First-principles data

Compound & Symmetry & System & Functional & Mean isomer shift δ (vs. ¹⁸⁹Ir source) [mm/s] \\
\hline
GeOsS & Pmn21 & 189Os Mössbauer spectrum & r²SCAN & 0.76 \\
Os4Ba11O24 & I4_1/a & 189Os Mössbauer spectrum & r²SCAN & -1.46 \\